compound & space group & theory & plasma frequency [eV] & rms Fermi velocity [×10⁵ m/s] & resistivity times mean free path [×10⁻¹⁶ Ω m²] & lowest plasma frequency [eV] & highest plasma frequency [eV] & resistivity times mean free path along best axis [×10⁻¹⁶ Ω m²] \\
\hline
Sc6MgZr & P4/mmm & r2SCAN & 1.57 & 1.27 & 28.4 & 1.06 & 1.78 & 22.9 \\